compound; symmetry; case; theory; result
PdSe (palladium(II) selenide); P4_2/m, tetragonal; (120) surface plane; DFT (r2SCAN); surface energy per unit area 0.74 J/m^2
CaAl2S4 (calcium thioaluminate); Fddd, orthorhombic; -; diffusion Monte Carlo on cohesion (with LDA's fixed nodes); DMC cohesive energy 4.604 eV/atom